Calculated properties

## Ni3Si (Pm-3m), +2% uniaxial strain along [110]
LDA results
atomic volume: 10 Å³ per atom

## Al2CoSr (Cmcm)
r2SCAN results
NN Co–Al separation: 2.47 Å
NN Sr–Co separation: 3.04 Å

## CuGePSe (R3m)
r2SCAN results
stiffness matrix element C11: 116 GPa
stiffness matrix element C12: 58.8 GPa
stiffness matrix element C13: 48.3 GPa
stiffness matrix element C33: 160 GPa
stiffness matrix element C44: 39.0 GPa
stiffness matrix element C14: -9.7 GPa

## Pt5TiSb (P4/mmm)
r2SCAN results
absolute value of the nuclear quadrupole coupling constant of antimony: 57.1 MHz
highest-frequency Sb NQR line: 17.1 MHz

## FeCuI4 (I-4)
r2SCAN results
remark: not the ground state
lowest zone-center optical phonon frequency (negative if imaginary): 40.22 1/cm

## ordered W0.75Mo0.25O3 (Pmm2), at 8 GPa
r2SCAN results
longest W bond length in the first coordination shell: 1.882 Å
volumetric change: -4.307 %

## β-Ga2O3, Be_Ga center
r2SCAN results
donor level (+/0) above E_v: -0.10 eV
acceptor level (0/-) above E_v: 0.40 eV

## Nb7TaLi8O24 (R3), at 300 K
r2SCAN results
median heat-carrier MFP: 18 nm
median v_g (heat carriers): 3.6 km/s
median phonon lifetime (heat-carrying modes): 5.6 ps

## C3H6N8 (P-1)
DD-RSH-CAM results
theoretical VBM–CBM gap: 7.1 eV

## 2H-MoSeS, V_Mo center
r2SCAN+rVV10 with HSE06 band edges results
emission bandwidth at 300 K for hole capture by a center of charge -2: 0.16 eV

## B5N3PAs (Imm2), at 2 GPa
HSE06 results
theoretical VBM–CBM gap: 1.3 eV

## ceria (CeO2) (Fm-3m), Ce_i center
r2SCAN with HSE06 band edges results
remark: further charges may be stable
transition level (4+/3+) above E_v: 2.30 eV
transition level (4+/3+) below E_c: 1.21 eV
triple donor level (3+/2+) above E_v: 2.41 eV
triple donor level (3+/2+) below E_c: 1.10 eV